{"compound": "NbMnCo2Sb2", "space_group": "I-42d", "method": "r²SCAN", "magnetic moment per formula unit [μB]": 4.00}
{"compound": "tetragonal Gd₂Au₂Sn", "space_group": "P4/mbm", "method": "PBEsol+SOC", "remark": "other calculations of this phase find no net moment", "magnetic moment per formula unit [μB]": 14.04}
{"compound": "tetragonal Sc₂CrNi₉", "space_group": "P4/mmm", "method": "r²SCAN", "remark": "another spin order may be lower", "magnetic moment per formula unit [μB]": 1.02}
{"compound": "orthorhombic Cu₂SiSe₃", "space_group": "Imm2", "method": "HSE06", "magnetic moment per formula unit [μB]": 0.00}
{"compound": "rhombohedral Li₃Au₂In₃", "space_group": "R3m", "method": "r2SCAN+rVV10", "magnetic moment per formula unit [μB]": 0.00}
{"compound": "trigonal MgMn₂GaSiTe₆", "space_group": "P31c", "method": "r²SCAN", "magnetic moment per formula unit [μB]": 9.00}
{"compound": "orthorhombic CaMn₂O₄", "space_group": "Pnma", "method": "r2SCAN+U", "magnetic moment per formula unit [μB]": 0.00}
{"compound": "monoclinic Sr₂HfZrO₆", "space_group": "P2₁/c", "method": "HSE06", "magnetic moment per formula unit [μB]": 0.00}
{"compound": "hexagonal LaPtAs", "space_group": "P6₃/mmc", "method": "r2SCAN+rVV10", "magnetic moment per formula unit [μB]": 0.00}
{"compound": "cubic HfPd₂Zn", "space_group": "Fm3̄m", "method": "r²SCAN", "magnetic moment per formula unit [μB]": 0.00}
{"compound": "rhombohedral ScTi₂NiO₆", "space_group": "R3", "method": "WC", "remark": "another spin order may be lower", "magnetic moment per formula unit [μB]": 1.00}
{"compound": "hexagonal MgNb₂B₆", "space_group": "P6/mmm", "method": "r²SCAN", "magnetic moment per formula unit [μB]": 0.00}
{"compound": "monoclinic MoGa₂Si", "space_group": "C2", "method": "r²SCAN", "magnetic moment per formula unit [μB]": 0.00}
{"compound": "trigonal Cr₃Nb₉S₁₆", "space_group": "P3̄m1", "method": "r²SCAN", "remark": "the magnetic order is undecided", "magnetic moment per formula unit [μB]": 2.18}
{"compound": "monoclinic NaGeOsO₅", "space_group": "C2/c", "method": "r²SCAN", "magnetic moment per formula unit [μB]": 0.00}
{"compound": "monoclinic LiTl₃Pa₂Te₆", "space_group": "C2/m", "method": "r2SCAN+rVV10", "magnetic moment per formula unit [μB]": 0.00}
{"compound": "Na4FeO4", "space_group": "P-1", "method": "r2SCAN+U", "magnetic moment per formula unit [μB]": 0.00}
{"compound": "wurtzite-stannite Cu₂MgSiSe₄", "method": "HSE06", "magnetic moment per formula unit [μB]": 0.00}
{"compound": "orthorhombic MnFeCo₂₀Cu₂", "space_group": "Amm2", "method": "r²SCAN", "remark": "another spin order may be lower", "magnetic moment per formula unit [μB]": 41.58}
{"compound": "NbV3O8", "space_group": "C2/m", "method": "LDA", "remark": "another spin order may be lower", "magnetic moment per formula unit [μB]": 3.90}
{"compound": "monoclinic KLa₂CuS₄", "space_group": "C2/m", "method": "r²SCAN", "magnetic moment per formula unit [μB]": 0.00}
{"compound": "orthorhombic FeHfF₆", "space_group": "Immm", "method": "r2SCAN+U", "magnetic moment per formula unit [μB]": 0.00}
{"compound": "hexagonal Li₂O₂", "space_group": "P6̄2m", "method": "r²SCAN", "magnetic moment per formula unit [μB]": 0.00}
{"compound": "Ir3Se8", "space_group": "R-3", "method": "r²SCAN", "magnetic moment per formula unit [μB]": 0.00}
{"compound": "tetragonal DyFeSi", "space_group": "P4/nmm", "method": "PBEsol", "remark": "4f moments left out", "magnetic moment per formula unit [μB]": 0.00}
{"compound": "MoCr2B4", "space_group": "Immm", "method": "r²SCAN", "magnetic moment per formula unit [μB]": 0.00}
{"compound": "Mn3Ta2O8", "space_group": "I41/a", "method": "r2SCAN+rVV10", "remark": "in its own antiferromagnetic order", "magnetic moment per formula unit [μB]": 0.00}
{"compound": "orthorhombic CaHfS₃", "space_group": "Pnma", "method": "r2SCAN+rVV10", "magnetic moment per formula unit [μB]": 0.00}
{"compound": "tetragonal RbEuBi", "space_group": "P4/nmm", "method": "r2SCAN+rVV10", "magnetic moment per formula unit [μB]": 7.00}
{"compound": "tetragonal W₂CoPtNi₂", "space_group": "P4mm", "method": "PBEsol", "remark": "another spin order may be lower", "magnetic moment per formula unit [μB]": 1.13}
{"compound": "hexagonal Sm₃Sc₃Pd₂Ag", "space_group": "P6̄2m", "method": "r²SCAN", "remark": "4f moments left out", "magnetic moment per formula unit [μB]": 1.49}
{"compound": "monoclinic Cu₂CdGeTe₂S₂", "space_group": "C2", "method": "HSE06", "magnetic moment per formula unit [μB]": 0.00}